| Crystal | Space group | Functional | Remark | Result |
|---|---|---|---|---|
| Zr2MoN3 | P-3m1 | PET-OMat-S (machine-learned potential) | - | unit-cell volume 68.56 Å³; number of formula units Z 1 |
| Pt9Ni20 | P-3 | r2SCAN meta-GGA | - | cell volume V (29 atoms) 351.5 Å³ |
| SnZnN2 | P-4m2 | r2SCAN+rVV10 | - | cell volume V (Z = 1) 53.44 Å³ |
| Cd3Zn2S4Te | R3m | GGA-PBEsol | - | cell volume V (hexagonal axes, 30 atoms) 724.9 Å³ |
| MnSrO3 | P6_3/mmc | GGA-PBEsol | not the ground state | unit cell volume 121.4 Å³; number of atoms in the cell 10 |
| Sn3GaAg4Sr2 | P-4m2 | r2SCAN meta-GGA | - | unit-cell volume 245.5 Å³; number of formula units Z 1 |
| Mo3Ta2 | R-3m | GGA-PBEsol | - | cell volume (hexagonal axes, 15 atoms) 242.4 Å³ |
| SnPbCdS3 | Pmn2_1 | HSE06 hybrid DFT | - | unit-cell volume 290.9 Å³; number of formula units Z 2 |
| V2TiN | P4/nmm | SevenNet-l3i5 (machine-learned potential) | - | cell volume 94.70 Å³; number of formula units Z 2 |
| ZnCuO2 | P-4m2 | GGA-PBE | - | volume of the conventional unit cell (4 atoms) 48.44 Å³ |
| AlMgSb | R-3 | r2SCAN+rVV10 | - | unit cell volume (hexagonal axes, 108 atoms) 2905 Å³ |
| CuAgSr2S4 | C2/m | r2SCAN0+SOC | - | unit-cell volume 382.1 Å³; number of formula units Z 2 |
| CoZrGe | Pnma | r2SCAN meta-GGA | - | volume of the conventional unit cell 184.1 Å³; number of atoms in the cell 12 |
| HfSi7 | Fm-3m | r2SCAN+SOC | - | unit cell volume 471.9 Å³; number of atoms in the cell 32 |
| Fe15Pt | Pm-3m | GGA-PBEsol | - | volume of the unit cell (16 atoms) 181.1 Å³ |
| MoV3C4 | P4/mmm | mBEEF | - | unit-cell volume 73.86 Å³; number of atoms in the cell 8 |
| WTiGe2Si2 | F222 | r2SCAN meta-GGA | - | unit-cell volume (24 atoms) 350.2 Å³ |
| CsCl-type CdTm | - | AM05 | - | unit cell volume (Z = 1) 48.20 Å³; volume per atom 24.10 Å³ |
| Cd2Cs2Te3 | C2/c | r2SCAN+rVV10 | - | unit cell volume 2275 Å³; number of formula units Z 8; volume per atom 40.62 Å³ |
| wurtzite ZnS | - | GGA-PBEsol | - | volume of the unit cell (4 atoms) 77.00 Å³; volume per atom 19.25 Å³ |
| BaSr2Mn4Hg2As4 | I4/mmm | r2SCAN meta-GGA | - | unit cell volume (26 atoms) 620.4 Å³; volume per atom 23.86 Å³ |
| SnGe3C2 | P3m1 | PET-OMAD-S (machine-learned potential) | - | unit cell volume 100.1 Å³; number of formula units Z 1 |
| ScZr2Mg | I-4m2 | PET-OMAD-S (machine-learned potential) | - | conventional cell volume (8 atoms) 175.0 Å³ |
| D023 ZrAl3 | I4/mmm | HSE06 hybrid DFT | - | cell volume V 275.7 Å³; number of formula units Z 4 |
| SnAlTi4C2 | P-6m2 | PET-OMAD-S (machine-learned potential) | - | unit cell volume 112.6 Å³; number of formula units Z 1; volume per atom 14.08 Å³ |
| AlB2As3 | P3m1 | PET-OMat-S (machine-learned potential) | - | unit cell volume (6 atoms) 101.8 Å³ |
| Zn4Ni5Ir | P4/mmm | MACE-MPA-0 (machine-learned potential) | - | unit cell volume 121.8 Å³; number of formula units Z 1 |
| Mn2TiO6 | P-31m | PET-OMat-S (machine-learned potential) | not the ground state | unit-cell volume (Z = 1) 88.86 Å³ |
| VH | Cccm | DFT-LDA | - | unit-cell volume 60.50 Å³; number of atoms in the cell 8 |
| NbTa4Se10 | Cm | BEEF-vdW | - | conventional cell volume 719.6 Å³; number of formula units Z 2 |
| Al2NiCo2 | R3m | HSE12 | doubtful | cell volume (hexagonal axes) 186.9 Å³; number of formula units Z 3; volume per atom 12.46 Å³ |
| Cs2K2OI2 | I4/mmm | GGA-PBEsol | - | unit-cell volume 545.0 Å³; number of atoms in the cell 14; volume per atom 38.93 Å³ |